First-principles data

Task: estimate the r²SCAN+rVV10 shifted to the HSE06 gap result for monoclinic BaSb2F8 (C2/m).
Answer: refractive index at long wavelengths 1.68, electronic permittivity 2.84, refractive index at 589 nm 1.71, birefringence at long wavelengths 0.080, birefringence at 589 nm 0.088 and Abbe number 42

Task: estimate the r²SCAN+rVV10 result for monoclinic Ag5PTe6 (C2/m).
Answer: absorption of a small sphere in water (400 to 700 nm) 18 μm²/μm³ and absorption of a small sphere in water (700 to 1350 nm) 6.5 μm²/μm³

Q: What does r2SCAN give for cubic NbIrSn (F-43m)?
A: The electronic permittivity is 19.6, the ionic permittivity is 10.2, the refractive index is 4.43, the birefringence is 0.000, the reflectance below the gap is 0.399 and the electronic polarisability is 12.3 Å³ per formula unit.

Task: estimate the HSEsol result for a (0001) slab of hexagonal Co3PtNi3 (P6_3/m) (6.1 Å thick film).
Answer: work function 4.6 eV

Task: estimate the r2SCAN result for rhombohedral V5Ga2C3 (R-3m).
Answer: permittivity at 633 nm (ε1) 6.4 and permittivity at 633 nm (ε2) 19

Task: estimate the HSE06 result for triclinic Cu3GeO5 (P-1).
Answer: volume 11 Å³/atom

Q: What does r²SCAN+U give for cubic CuPd2O4 (Fd-3m)?
A: The absorption of a small sphere in water (400 to 700 nm) is 27 μm²/μm³ and the absorption of a small sphere in water (700 to 1350 nm) is 6.4 μm²/μm³.

Task: estimate the MACE-MPA-0 (machine-learned potential) result for tetragonal V2Sn (I4/mmm) (at 9 gigapascals).
Answer: lowest optical phonon at the zone centre (negative if imaginary) 181.1 cm⁻¹

Q: What does PBEsol give for Ge substituting for B in SrB2PtO6 (R-3) (25% Ge)?
A: The net spin moment of the cell is 1 μB and the largest spin moment on one atom is 0.154 μB.

Task: estimate the HSE06 result for monoclinic Tl2YAcSe4 (P2/m).
Answer: calculated band gap 1.9 eV

Q: What does HISS give for a neutral Ta vacancy in TaMn2Si (Fm-3m) (32-atom cell)?
A: The density of states within about 0.4 eV of the Fermi level is 0.335 states/eV per atom, the spin polarisation near the Fermi level is 13.17 %, the net spin moment of the cell is 21.04 μB and the largest spin moment on one atom is 3.435 μB.

Task: estimate the r2SCAN result for ScZrRuIn (P4mm).
Answer: formation energy -0.6 eV/atom

Q: What does mBEEF give for Cs4RbCuO2Te (P4/mmm)?
A: The volume is 38 Å³/atom.

Task: estimate the r2SCAN result for Sc2MgPt3 (P4/mmm).
Answer: electrons per atom (filled shells, Sc 3d) 1.8, band centre from the Fermi level (filled shells, Sc 3d) -3.14 eV, electrons per atom (filled shells, Pt 5d) 9.1 and band centre from the Fermi level (filled shells, Pt 5d) -3.68 eV

Task: estimate the r²SCAN+U result for hexagonal Na3SmMn3O3(AsO4)3 (P6_3/m) (remark: 4f levels left out).
Answer: energy above hull 0.0 meV/atom, density 4.39 g/cm³ and net moment without 4f moments 12.00 μB per formula unit

Q: What does r2SCAN give for trigonal IrCu2Zn6 (P-3m1)?
A: The absorption of a small sphere in water (400 to 700 nm) is 16 μm²/μm³ and the absorption of a small sphere in water (700 to 1350 nm) is 4.3 μm²/μm³.

Task: estimate the r²SCAN+rVV10 with HSE06 band edges result for an indium-on-selenium antisite (In_Se) in orthorhombic BaIn2Se4 (Fddd) (32h site at (0.02, 0.09, 0.75)) (remark: further charges may be stable).
Answer: transition level below conduction band (+3/+2) 2.10 eV, transition level above valence band (+2/+1) 0.75 eV, transition level below conduction band (+2/+1) 1.92 eV, transition level above valence band (+1/-1) 2.11 eV and transition level below conduction band (+1/-1) 0.56 eV

Q: What does r²SCAN+U+rVV10 give for monoclinic C2H12F4N2O2V (P2_1)?
A: The other spins edge below the valence band top is 2.43 eV and the other spins edge above the conduction band bottom is 0.75 eV.

Q: What does r²SCAN+rVV10 give for monoclinic PdN2F3 (C2/m)?
A: The energy above hull is 111 meV/atom, the cohesive energy is 3.69 eV/atom and the density is 3.67 g/cm³.

Task: estimate the HSE06 result for Zn on Ag's site in Ag2ZnSiS4 (Pc) (site 2a at 0.23 0.32 0.75).
Answer: transition level above valence band (+1/0) 2.91 eV and transition level below conduction band (+1/0) 0.04 eV

Q: What does HSE06 give for orthorhombic Ag12AuSb3 (Fmm2)?
A: The formation energy is 0.0 eV/atom.

Q: What does r2SCAN give for In3SnO6 (R-3)?
A: The permittivity at 633 nm (ε1) is 0.61 and the permittivity at 633 nm (ε2) is 0.28.

Q: What does r²SCAN with HSE06 band edges give for an aluminum vacancy (V_Al) in monoclinic Cu3GaAl2Se6 (C2) (Wyckoff position 2a (0, 0.5, 0)) (remark: further charges may be stable)?
A: The transition level above valence band (-2/-3) is 0.85 eV and the transition level below conduction band (-2/-3) is 1.07 eV.

Task: estimate the r2SCAN result for Gd5Ru2O12 (C2/m).
Answer: net magnetic moment 0.0 μB/atom

Task: estimate the PBEsol result for trigonal TiNb2Ta2N5 (P3m1) (in the TiNb2Mo2N5 lattice).
Answer: resistivity from phonons at 300 K (in the basal plane) 22.51 μΩ cm, resistivity from phonons at 300 K (along c) 84.26 μΩ cm, electron-phonon coupling constant λ 0.219 and electrons' mean free path at 300 K 11.38 nm

Task: estimate the r2SCAN result for monoclinic Y2Pd3Ge2 (C2/m).
Answer: shear modulus 45.6 GPa, Young's modulus 121 GPa, Poisson ratio 0.33, density 8.14 g/cm³, hydrostatic bulk modulus 118 GPa and universal anisotropy index 0.96

Task: estimate the r²SCAN + SOC result for holes in La2SiO5 (P21/c) (remark: The holes are so heavy that they may hop rather than move in bands, which the calculation assumes).
Answer: highest power factor over relaxation time (300 K) 15 ×10¹⁰ W/(m K² s), highest power factor over relaxation time (600 K) 17 ×10¹⁰ W/(m K² s) and highest power factor over relaxation time (900 K) 16 ×10¹⁰ W/(m K² s)

Q: What does r²SCAN+rVV10 shifted to the HSE06 gap give for MgHgSe2 (P-4m2)?
A: The refractive index at long wavelengths is 2.54, the electronic permittivity is 6.45, the refractive index at 589 nm is 2.81, the birefringence at long wavelengths is 0.027, the birefringence at 589 nm is 0.028 and the onset of direct absorption at 1 per μm is 1.54 eV.

Task: estimate the r²SCAN+rVV10 result for Ra2Cu2NpSe5 (C2/m).
Answer: net magnetic moment 0.0 μB/atom

Task: estimate the MACE-MPA-0 (machine-learned potential) result for K2AgAuTe2 (P-6m2).
Answer: shear modulus (Hill average) 12.12 GPa, Young's modulus (Hill average) 31.01 GPa, elastic constant C11 70.13 GPa, elastic constant C12 36.82 GPa, elastic constant C13 5.80 GPa and elastic constant C33 22.21 GPa

Q: What does r²SCAN with HSE06 band edges give for Ti on Al's site in Ca4Al2Si2O11 (C2)?
A: The zero phonon line (hole capture at charge 0) is 4.25 eV, the relaxation energy (hole capture at charge 0) is 1.26 eV, the mean phonon energy (hole capture at charge 0) is 86 meV, the lower bound on the Huang Rhys factor (hole capture at charge 0) is 14.7, the classical barrier to nonradiative capture (hole capture at charge 0) is 1.77 eV and the emission peak if radiative (hole capture at charge 0) is 2.99 eV.

Task: estimate the r2SCAN result for an arsenic-on-tin substitution (As_Sn) in hexagonal Hf3Zr3MnSn2 (P-62m) (16.7% As-doped).
Answer: density of states within about 0.4 eV of the Fermi level 0.935 states/eV per atom